Computed values

trigonal Co₂Al₂Si [P3̄m1] (double counting: fixed, bands: pbesol, kelvin: 600) was studied in PBEsol+DMFT at 600 K with a fixed double counting, where its magnetic-ion share of the DMFT DOS at the gap edge where that share is smaller (0 if gapless or if a wide band sets the gap) equals 0.00 % and its electronic heat capacity coefficient by DMFT equals 9.0 mJ/(mol K²).
hexagonal Zr₆CoIn₂ [P6̄2m] was studied in PBEsol+DMFT at 600 K with a fixed double counting, where its magnetic-ion share of the DMFT DOS at the gap edge where that share is smaller (0 if gapless or if a wide band sets the gap) equals 0.00 % and its electronic heat capacity coefficient by DMFT equals 35.1 mJ/(mol K²).
Within r2SCAN+DMFT at 600 K with a fixed double counting, Ta2GaN [P63/mmc] is found to have a magnetic-ion share of the DMFT DOS at the gap edge where that share is smaller (0 if gapless or if a wide band sets the gap) of 0.00 % and an electronic heat capacity coefficient by DMFT of 3.04 mJ/(mol K²).
Within PBEsol+DMFT at 600 K with a fixed double counting, tetragonal Ti₅Zn₂Ga [I4/mmm] is found to have a magnetic-ion share of the DMFT DOS at the gap edge where that share is smaller (0 if gapless or if a wide band sets the gap) of 0.00 % and an electronic heat capacity coefficient by DMFT of 26.24 mJ/(mol K²).
orthorhombic Nb₁₀V₁₄GaSn₇H₂ [Cmmm] (double counting: fixed, bands: pbesol, kelvin: 600) was studied in PBEsol+DMFT at 600 K with a fixed double counting, where its magnetic-ion share of the DMFT DOS at the gap edge where that share is smaller (0 if gapless or if a wide band sets the gap) equals 0.00 % and its electronic heat capacity coefficient by DMFT equals 180 mJ/(mol K²).
cubic Hf₂Co₃IrIn₂ [Pn3̄m] (double counting: fixed, bands: r2scan, kelvin: 600) was studied in r2SCAN+DMFT at 600 K with a fixed double counting, where its magnetic-ion share of the DMFT DOS at the gap edge where that share is smaller (0 if gapless or if a wide band sets the gap) equals 0.00 % and its electronic heat capacity coefficient by DMFT equals 48 mJ/(mol K²).
Within PBEsol+DMFT at 600 K with a fixed double counting, Ti3VFe4Sb4 [Pm] is found to have a magnetic-ion share of the DMFT DOS at the gap edge where that share is smaller (0 if gapless or if a wide band sets the gap) of 0.00 % and an electronic heat capacity coefficient by DMFT of 96 mJ/(mol K²).
Within r2SCAN+DMFT at 600 K with a fixed double counting, orthorhombic LaThCo₄B₄ [Cmmm] is found to have a magnetic-ion share of the DMFT DOS at the gap edge where that share is smaller (0 if gapless or if a wide band sets the gap) of 0.00 % and an electronic heat capacity coefficient by DMFT of 8 mJ/(mol K²).
Within PBEsol+DMFT at 600 K with a fixed double counting, trigonal Co₂Al₃ [P3̄m1] (double counting: fixed, bands: pbesol, kelvin: 600) is found to have a magnetic-ion share of the DMFT DOS at the gap edge where that share is smaller (0 if gapless or if a wide band sets the gap) of 0.00 % and an electronic heat capacity coefficient by DMFT of 13.90 mJ/(mol K²).
HfTiMn3SiH3 [R3m] (double counting: fixed, bands: r2scan, kelvin: 600) was studied in r2SCAN+DMFT at 600 K with a fixed double counting, where its magnetic-ion share of the DMFT DOS at the gap edge where that share is smaller (0 if gapless or if a wide band sets the gap) equals 0.00 % and its electronic heat capacity coefficient by DMFT equals 51.3 mJ/(mol K²).
Within PBEsol+DMFT at 600 K with a fixed double counting, orthorhombic V₃FeNi₂Si₃ [Amm2] (double counting: fixed, bands: pbesol, kelvin: 600) is found to have a magnetic-ion share of the DMFT DOS at the gap edge where that share is smaller (0 if gapless or if a wide band sets the gap) of 0.00 % and an electronic heat capacity coefficient by DMFT of 43.2 mJ/(mol K²).
tetragonal ZrFe₄As₂ [P4₂/mnm] was studied in PBEsol+DMFT at 600 K with a fixed double counting, where its magnetic-ion share of the DMFT DOS at the gap edge where that share is smaller (0 if gapless or if a wide band sets the gap) equals 0.00 % and its electronic heat capacity coefficient by DMFT equals 112.0 mJ/(mol K²).
cubic Zr₃Cu₃C [Fd3̄m] was studied in PBEsol+DMFT at 600 K with a fixed double counting, where its magnetic-ion share of the DMFT DOS at the gap edge where that share is smaller (0 if gapless or if a wide band sets the gap) equals 0.00 % and its electronic heat capacity coefficient by DMFT equals 9.66 mJ/(mol K²).
tetragonal Ti₂Pd₂In [P4/mbm] (double counting: fixed, bands: r2scan, kelvin: 600) was studied in r2SCAN+DMFT at 600 K with a fixed double counting, where its magnetic-ion share of the DMFT DOS at the gap edge where that share is smaller (0 if gapless or if a wide band sets the gap) equals 0.00 % and its electronic heat capacity coefficient by DMFT equals 12.5 mJ/(mol K²).
Sc2Re2B2C [C2/m] was studied in PBEsol+DMFT at 600 K with a fixed double counting, where its magnetic-ion share of the DMFT DOS at the gap edge where that share is smaller (0 if gapless or if a wide band sets the gap) equals 0.00 % and its electronic heat capacity coefficient by DMFT equals 4.06 mJ/(mol K²).
Within r2SCAN+DMFT at 600 K with a fixed double counting, tetragonal Ti₄VBi₂ [I4/mcm] is found to have a magnetic-ion share of the DMFT DOS at the gap edge where that share is smaller (0 if gapless or if a wide band sets the gap) of 0.00 % and an electronic heat capacity coefficient by DMFT of 15.19 mJ/(mol K²).
rhombohedral Zr₃NbC₄ [R3̄m] was studied in PBEsol+DMFT at 600 K with a fixed double counting, where its magnetic-ion share of the DMFT DOS at the gap edge where that share is smaller (0 if gapless or if a wide band sets the gap) equals 0.00 % and its electronic heat capacity coefficient by DMFT equals 5.36 mJ/(mol K²).
Within PBEsol+DMFT at 600 K with a fixed double counting, Ti3CrFe2N [Fd-3m] (double counting: fixed, bands: pbesol, kelvin: 600) is found to have a magnetic-ion share of the DMFT DOS at the gap edge where that share is smaller (0 if gapless or if a wide band sets the gap) of 0.00 % and an electronic heat capacity coefficient by DMFT of 16.1 mJ/(mol K²).
triclinic TaNbTe₄ [P1] was studied in PBEsol+DMFT at 600 K with a fixed double counting, where its magnetic-ion share of the DMFT DOS at the gap edge where that share is smaller (0 if gapless or if a wide band sets the gap) equals 0.00 % and its electronic heat capacity coefficient by DMFT equals 5.88 mJ/(mol K²).
TiCrC2 [R-3m] (double counting: fixed, bands: r2scan, kelvin: 600) was studied in r2SCAN+DMFT at 600 K with a fixed double counting, where its magnetic-ion share of the DMFT DOS at the gap edge where that share is smaller (0 if gapless or if a wide band sets the gap) equals 0.00 % and its electronic heat capacity coefficient by DMFT equals 6.44 mJ/(mol K²).
Within r2SCAN+DMFT at 600 K with a fixed double counting, monoclinic Y₃FeNi [C2/m] (double counting: fixed, bands: r2scan, kelvin: 600) is found to have a magnetic-ion share of the DMFT DOS at the gap edge where that share is smaller (0 if gapless or if a wide band sets the gap) of 0.00 % and an electronic heat capacity coefficient by DMFT of 17.0 mJ/(mol K²).
cubic Ti₂Fe₂C [Fd3̄m] (double counting: fixed, bands: pbesol, kelvin: 600) was studied in PBEsol+DMFT at 600 K with a fixed double counting, where its magnetic-ion share of the DMFT DOS at the gap edge where that share is smaller (0 if gapless or if a wide band sets the gap) equals 0.00 % and its electronic heat capacity coefficient by DMFT equals 34.0 mJ/(mol K²).
GdCoRuGe2 [I-4m2] was studied in r2SCAN+DMFT at 600 K with a fixed double counting, where its magnetic-ion share of the DMFT DOS at the gap edge where that share is smaller (0 if gapless or if a wide band sets the gap) equals 0.00 % and its electronic heat capacity coefficient by DMFT equals 5.60 mJ/(mol K²).
trigonal Hf₂ZrNi₉ [P3̄m1] (double counting: fixed, bands: pbesol, kelvin: 600) was studied in PBEsol+DMFT at 600 K with a fixed double counting, where its magnetic-ion share of the DMFT DOS at the gap edge where that share is smaller (0 if gapless or if a wide band sets the gap) equals 0.00 % and its electronic heat capacity coefficient by DMFT equals 13 mJ/(mol K²).